Calculated properties

WC predicts that In1 Mg1 Ni1 Rh1 (F-43m, no. 216) (remark: without LO-TO splitting) has a highest Γ-point phonon frequency of 293 cm⁻¹.
r2SCAN predicts that Mg3 N2 (R-3c, no. 167) (uniaxial strain ε = -1% along [0001]) (remark: without LO-TO splitting) has a highest Γ-point phonon frequency of 575 cm⁻¹.
BEEF-vdW gives Ge1 Si2 Sn1 (Cm, no. 8) (uniaxial strain ε = -1.5% along [010]) (remark: without LO-TO splitting) a highest Γ-point phonon frequency of 418 cm⁻¹.
PBEsol gives Ag4 Au1 Zr1 (P6/mmm, no. 191) (remark: without LO-TO splitting) a highest Γ-point phonon frequency of 193 cm⁻¹.
PBEsol gives Al1 As1 Ga2 Sb2 (P3m1, no. 156) (uniaxial strain ε = +1.5% along [0001]) (remark: without LO-TO splitting) a highest Γ-point phonon frequency of 320 cm⁻¹.
vdW-DF2 predicts that Hg1 Se1 Te3 Zn3 (R3m, no. 160) (at p = 3 GPa) (remark: without LO-TO splitting) has a highest Γ-point phonon frequency of 204 cm⁻¹.
PET-MAD-S 1.6 (machine-learned potential) predicts that Al3 B1 N2 P2 (P3m1, no. 156) (remark: without LO-TO splitting) has a highest Γ-point phonon frequency of 1275 cm⁻¹.
r2SCAN gives Cl1 K1 O4 (I-42m, no. 121) (remark: without LO-TO splitting) a highest Γ-point phonon frequency of 1060 cm⁻¹.
PBEsol predicts that Ag2CuAsTe4 (I-4) (+2% biaxial strain in the (110) plane, other dimensions held) (remark: without LO-TO splitting) has a highest Γ-point phonon frequency of 178 cm⁻¹.
PET-OMAD-S (machine-learned potential) gives Ta4 Ti1 (R-3m, no. 166) (under biaxial strain of -3.6% in the (0001) plane, other dimensions fixed) (remark: without LO-TO splitting) a highest Γ-point phonon frequency of 228 cm⁻¹.
PET-OMat-S (machine-learned potential) predicts that Ir1 Mo2 Si3 (P4/mmm, no. 123) (under biaxial strain of +3% in the (110) plane, other dimensions fixed) (remark: without LO-TO splitting) has a highest Γ-point phonon frequency of 298 cm⁻¹.
HSE06 predicts that Pd5 Ru1 (P-62m, no. 189) (remark: without LO-TO splitting) has a highest Γ-point phonon frequency of 203 cm⁻¹.
Stillinger-Weber (force field) predicts that Cd1 Hg1 Se1 Te1 (Pm, no. 6) (uniaxial strain ε = +1.6% along [001]) (remark: without LO-TO splitting) has a highest Γ-point phonon frequency of 232 cm⁻¹.
r2SCAN gives Y3Ru2Ni (P4/mmm) (+2% biaxial strain in the (110) plane) (remark: without LO-TO splitting) a highest Γ-point phonon frequency of 210 cm⁻¹.
PBEsol gives C1 Ge5 (P21, no. 4) (remark: without LO-TO splitting) a highest Γ-point phonon frequency of 571 cm⁻¹.
r2SCAN gives WC-type RuB (remark: without LO-TO splitting) a highest Γ-point phonon frequency of 544 cm⁻¹.
PBEsol gives C1 Ge3 (Imm2, no. 44) (remark: without LO-TO splitting) a highest Γ-point phonon frequency of 728 cm⁻¹.
SevenNet-0 (machine-learned potential) predicts that Sn5SeTe4 (R-3m) (remark: without LO-TO splitting) has a highest Γ-point phonon frequency of 147 cm⁻¹.
PBEsol gives Cs1 La1 Te2 (R3m, no. 160) (remark: without LO-TO splitting) a highest Γ-point phonon frequency of 140 cm⁻¹.
r2SCAN gives Au1 Ni1 O2 (P63/mmc, no. 194) (remark: without LO-TO splitting) a highest Γ-point phonon frequency of 614 cm⁻¹.
r2SCAN gives Al1 Sb1 Te1 Zn1 (R3m, no. 160) (uniaxial strain ε = -2% along [1-100]) (remark: without LO-TO splitting) a highest Γ-point phonon frequency of 326 cm⁻¹.
MACE-MPA-0 (machine-learned potential) gives N1 Ti3 (Cmmm, no. 65) (remark: without LO-TO splitting) a highest Γ-point phonon frequency of 488 cm⁻¹.
HSE06 predicts that Cu1 V3 (Cmmm, no. 65) (at p = 5 GPa) (remark: without LO-TO splitting) has a highest Γ-point phonon frequency of 268 cm⁻¹.
PBEsol gives Hf1 N2 Si1 V4 (P-6m2, no. 187) (remark: without LO-TO splitting) a highest Γ-point phonon frequency of 604 cm⁻¹.
LDA predicts that antiperovskite Sr3SnO (Pm-3m) (remark: without LO-TO splitting) has a highest Γ-point phonon frequency of 267 cm⁻¹.
SevenNet-0 (machine-learned potential) predicts that Mn1 Pt3 Si4 Y2 (P-4m2, no. 115) (remark: without LO-TO splitting) has a highest Γ-point phonon frequency of 354 cm⁻¹.
EAM (force field) gives TiPt6Pd (P4/mmm) (remark: without LO-TO splitting) a highest Γ-point phonon frequency of 249 cm⁻¹.
r2SCAN gives Mg1 Ni1 Tb1 (Cmcm, no. 63) (remark: without LO-TO splitting) a highest Γ-point phonon frequency of 233 cm⁻¹.
r2SCAN predicts that B2 FeCo (Pm-3m, no. 221) (remark: without LO-TO splitting) has a highest Γ-point phonon frequency of 279 cm⁻¹.
PBEsol predicts that Bi1 Mg3 Y4 (R-3m, no. 166) (remark: without LO-TO splitting) has a highest Γ-point phonon frequency of 223 cm⁻¹.
rVV10 predicts that Hf1 S1 Se1 (P3m1, no. 156) (remark: without LO-TO splitting) has a highest Γ-point phonon frequency of 307 cm⁻¹.
r2SCAN predicts that Ge1 O5 Sr1 Zr1 (C2/c, no. 15) (remark: without LO-TO splitting) has a highest Γ-point phonon frequency of 856 cm⁻¹.